Computed values

compound; symmetry; functional; result
RbTe; Pbam; DFT-LDA; "unit cell volume 282.6 Å³; number of atoms in the cell 8"
Sc8Hf2Zr; P-1; PET-OMat-S (machine-learned potential); "cell volume 262.7 Å³; number of atoms in the cell 11"
Ag-Cu compound AgCu3; No. 47; PET-OMAD-S (machine-learned potential); "unit-cell volume 50.86 Å³; number of atoms in the cell 4"
Mo-Mg compound Mo3Mg; No. 223; r²SCAN+rVV10; "cell volume V 125.7 Å³; number of atoms in the cell 8"
hafnium ruthenium boride (HfRu2B2); No. 139; BEEF-vdW; "cell volume V 121.7 Å³; number of atoms in the cell 10"
aluminum hafnium selenide (Al2HfSe5); No. 12; r²SCAN+rVV10; unit cell volume (128 atoms) 3217 Å³
sodium chloride (NaCl2); No. 139; HSE; "unit cell volume (Z = 4) 343.8 Å³; volume per atom 28.65 Å³"
Pb3STe2; No. 164; WC; volume of the conventional unit cell (Z = 1) 186.6 Å³
TiRuTeO7; No. 186; r²SCAN+rVV10; "conventional cell volume (20 atoms) 263.2 Å³; volume per atom 13.16 Å³"
potassium gallium telluride (KGaTe2); No. 15; r²SCAN+rVV10; unit cell volume (Z = 16) 2241 Å³
yttrium indium gallium nitride (YIn2GaN4); No. 139; GGA-PBE; volume of the conventional unit cell (Z = 2) 205.1 Å³
KLaSTe; No. 160; PET-MAD-S 1.6 (machine-learned potential); "unit cell volume (hexagonal axes) 402.6 Å³; number of formula units Z 3"
YCl3; P63/mmc; HSE06+D3; volume of the conventional unit cell (Z = 2) 246.6 Å³
orthorhombic I; No. 64; r²SCAN; cell volume V (8 atoms) 350.9 Å³
SnGeO4; No. 65; revPBE; volume of the unit cell (12 atoms) 140.1 Å³
indium aluminum gallium oxide (InAlGa2O6); No. 146; SevenNet-l3i5 (machine-learned potential); "conventional cell volume (hexagonal axes) 314.2 Å³; number of formula units Z 3; volume per atom 10.47 Å³"
uranium cobalt silicide (U2Co3Si); No. 194; r²SCAN; unit-cell volume (12 atoms) 168.8 Å³
NaRh4As3; P4/mmm; r²SCAN; "volume of the conventional unit cell 133.6 Å³; number of atoms in the cell 8"
rubidium beryllium vanadium fluoride (RbBe2VF8); No. 148; r²SCAN+U; "volume of the conventional unit cell (hexagonal axes, Z = 3) 489.6 Å³; volume per atom 13.60 Å³"
cubic double perovskite Ba2YMoO6; -; r²SCAN; "volume of the unit cell 592.4 Å³; number of formula units Z 4; volume per atom 14.81 Å³"
sodium copper fluoride (NaCuF3); No. 62; r²SCAN; volume of the unit cell (Z = 4) 231.0 Å³
Na2La3O(BO3)3; No. 8; r²SCAN; volume of the unit cell (36 atoms) 501.8 Å³
rutile WO2; -; r²SCAN; "conventional cell volume 66.54 Å³; number of formula units Z 2"
lead platinum selenide (PbPtSe); No. 198; r²SCAN; "unit-cell volume 266.3 Å³; number of formula units Z 4; volume per atom 22.19 Å³"
gold boride (AuB); No. 164; TM; cell volume (Z = 2) 49.96 Å³
C15 TaCr2; -; MACE-MPA-0 (machine-learned potential); cell volume V (Z = 8) 333.5 Å³
thallium bismuth sulfide (Tl3BiS4); No. 139; DFT-LDA; "unit cell volume 383.6 Å³; number of atoms in the cell 16"
Ni-Ga-Sn compound Ni3Ga2Sn; No. 187; r²SCAN; "unit cell volume 89.82 Å³; number of formula units Z 1"
manganese platinum oxide (MnPtO4); No. 14; r²SCAN; cell volume (12 atoms) 119.3 Å³
Ge3Si5; No. 156; GFN1-xTB (tight binding); "cell volume V 182.4 Å³; number of formula units Z 1"
Mo-Rh compound MoRh; No. 123; PET-OMAD-S (machine-learned potential); volume of the unit cell (2 atoms) 28.47 Å³
CsRb3P2Cl10; No. 25; GGA-PBEsol; "volume of the conventional unit cell 486.7 Å³; number of formula units Z 1"